Crystal	Symmetry	Functional	Net moment per formula unit [μB]
SrZrO3	R-3m	r2SCAN meta-GGA	0.00